{"compound": "gallium aluminum oxide (GaAlO3)", "space_group": "No. 161", "method": "PET-OMAD-S (machine-learned potential)", "unit-cell volume (hexagonal axes) [Å³]": 273.4, "number of atoms in the cell": 30, "volume per atom [Å³]": 9.114}
{"compound": "Ba2H5P3O10", "space_group": "No. 1", "method": "DFT (r2SCAN)", "unit-cell volume [Å³]": 267.4, "number of formula units Z": 1}
{"compound": "SnSe", "space_group": "R-3m", "method": "r2SCAN+rVV10", "unit-cell volume (hexagonal axes) [Å³]": 348.7, "number of formula units Z": 6}
{"compound": "Zr3NiGe3", "space_group": "C2/m", "method": "DFT (PBE)", "unit-cell volume [Å³]": 493.6, "number of atoms in the cell": 28}
{"compound": "Sc5Sb4S", "space_group": "No. 139", "method": "r2SCAN+rVV10", "unit-cell volume (20 atoms) [Å³]": 474.2}
{"compound": "MoSSe", "space_group": "No. 187", "method": "optB88-vdW", "unit-cell volume [Å³]": 118.5, "number of formula units Z": 2}
{"compound": "BaSeS", "space_group": "No. 63", "method": "PET-OMat-S+D3(BJ) (machine-learned potential)", "unit-cell volume [Å³]": 355.3, "number of atoms in the cell": 12}
{"compound": "molybdenum tin sulfide (Mo3SnS8)", "space_group": "No. 44", "method": "GFN1-xTB (tight binding)", "remark": "doubtful: it relaxed to a cell whose proportions differ from the given one's by over 8%", "unit-cell volume [Å³]": 433.9, "number of formula units Z": 2}
{"compound": "alpha-CF4", "space_group": "No. 15", "method": "DFT (LDA)", "unit-cell volume [Å³]": 217.9, "number of formula units Z": 4}
{"compound": "hafnium niobium telluride (Hf2NbTe2)", "space_group": "No. 139", "method": "r2SCAN+D4", "unit-cell volume [Å³]": 243.7, "number of formula units Z": 2}
{"compound": "WMoAl2 intermetallic", "space_group": "No. 6", "method": "DFT (r2SCAN)", "unit-cell volume [Å³]": 60.49, "number of atoms in the cell": 4}
{"compound": "Gd2AsBr2", "space_group": "No. 164", "method": "r2SCAN+rVV10", "unit-cell volume [Å³]": 143.2, "number of atoms in the cell": 5}